Simulation summary

Formula & Symmetry & Theory & Result \\
\hline
Zr3SiN & No. 63 & r2SCAN & shortest Zr–N bond length 2.25 Å; shortest Zr–Si bond length 2.71 Å \\
RhPoAt & No. 12 & r2SCAN+rVV10 & shortest Rh–Po bond length 2.68 Å; shortest Rh–At bond length 2.86 Å \\
Sc2O2Te & No. 139 & r2SCAN & shortest Sc–O bond length 2.09 Å; shortest Sc–Te bond length 3.28 Å \\
Ba7PtAu4 & Cm & r2SCAN & shortest Ba–Pt bond length 3.14 Å; shortest Ba–Au bond length 3.25 Å \\
BaLu2PdO5 & P4/mbm & r2SCAN & shortest Pd–O bond length 2.00 Å; shortest Lu–O bond length 2.18 Å; shortest Ba–O bond length 2.91 Å \\
Li3PrP2 & No. 164 & r2SCAN & shortest Li–P bond length 2.52 Å; Li–Li nearest-neighbor distance 2.61 Å; shortest Pr–P bond length 3.01 Å \\
CsCaPSe4 & No. 11 & r2SCAN+rVV10 & shortest P–Se bond length 2.20 Å; shortest Ca–Se bond length 2.95 Å; shortest Cs–Se bond length 3.53 Å \\
Fe6AlGe & Cmmm & r2SCAN & shortest Fe–Al bond length 2.56 Å; Fe–Fe nearest-neighbor distance 2.57 Å; shortest Fe–Ge bond length 2.57 Å \\
CaCoF5 & No. 8 & r2SCAN+U & shortest Co–F bond length 1.80 Å; shortest Ca–F bond length 2.21 Å \\
V2Rh3Pt3 & No. 6 & r2SCAN & shortest V–Rh bond length 2.66 Å; shortest Rh–Pt bond length 2.68 Å; shortest V–Pt bond length 2.68 Å \\
Cs6BrCl5 & No. 12 & r2SCAN+rVV10 & shortest Cs–Cl bond length 3.42 Å; shortest Cs–Br bond length 3.56 Å \\
Ca6CuAu3 & No. 11 & r2SCAN & shortest Cu–Au bond length 2.73 Å; shortest Ca–Au bond length 2.93 Å; shortest Ca–Cu bond length 2.96 Å \\